Computed values

rhombohedral NaLiBi2Te2Se2 (space group R-3m, #166); r2SCAN+rVV10; rigidity modulus: 21 GPa; elastic modulus: 53 GPa